Calculated properties

formula; symmetry; method; remark; ratio of the best direction's lattice thermal conductivity to the worst's at 300 K by the Boltzmann equation in r2SCAN; lattice thermal conductivity in its worst direction at 300 K by the Boltzmann equation in r2SCAN [W/(m K)]; mean lattice thermal conductivity in r2SCAN at 300 K [W/(m K)]
O₄VZr; P2/c; Boltzmann equation in r2SCAN; without scattering by spins; 1.71; 6.31; 8.77